DFT results

| Crystal | Symmetry | Theory | Result |
|---|---|---|---|
| L12 HfRh₃ | - | AM05 | unit cell volume 58.44 Å³; number of formula units Z 1 |
| In₂Ni₅Pb | I4/mmm | PBEsol | volume of the unit cell (16 atoms) 227.0 Å³; volume per atom 14.19 Å³ |
| YTaO4 | I-4m2 | PBE | conventional cell volume 179.9 Å³; number of formula units Z 2 |
| H₂SSr₂ | I4/mmm | HSE06 | unit-cell volume (10 atoms) 189.6 Å³ |